Computed values

r²SCAN+rVV10 gives RbTl2PaCl8 in P2/m, no. 10 an energy above the hull (EAH) of 74 meV/atom, a cohesive energy Ec of 3.76 eV/atom, a density of 4.22 g cm⁻³ and a formation energy with SOC of -1.832 eV/atom.
r²SCAN+U gives CaAc2NpO6 in P21/c, no. 14 an energy above the hull (EAH) of 31 meV/atom and a density of 8.36 g cm⁻³.
r²SCAN+rVV10 predicts that C6H16Cl2N2Pd in Cc has an energy above the hull (EAH) of 156 meV/atom, a cohesive energy Ec of 3.97 eV/atom and a density of 1.96 g cm⁻³.
r2SCAN meta-GGA gives Mg8ZnN6 in P63/mcm an energy above the hull (EAH) of 51 meV/atom, a cohesive energy Ec of 3.71 eV/atom and a density of 3.07 g cm⁻³.
r²SCAN+rVV10 gives CaV2O2F8 in C2/m, no. 12 an energy above the hull (EAH) of 0.0 meV/atom, a cohesive energy Ec of 5.16 eV/atom and a density of 3.09 g cm⁻³.
r²SCAN+rVV10 gives PbFCl-type BaHBr an energy above the hull (EAH) of 0.0 meV/atom, a cohesive energy Ec of 3.71 eV/atom and a density of 4.85 g cm⁻³. Measurements on BaHBr (P4/nmm) find a density of 4.69 g/cm³ (PbFCl type).
r²SCAN+rVV10 predicts that K5SnAs3 in P21/c has an energy above the hull (EAH) of 0.0 meV/atom, a cohesive energy Ec of 2.51 eV/atom, a density of 3.14 g cm⁻³ and a formation energy with SOC of -0.589 eV/atom.
r2SCAN meta-GGA gives Rb3ZnH5 in I4/mcm an energy above the hull (EAH) of 0.0 meV/atom, a cohesive energy Ec of 2.02 eV/atom and a density of 3.05 g cm⁻³.